Computed values

## AlCOSc [P6_3mc, no. 186]
r²SCAN+rVV10 results
magnetic moment per formula unit: 0.00 μB

## Br4RaRb2 [I-42d, no. 122]
r²SCAN+rVV10 results
magnetic moment per formula unit: 0.00 μB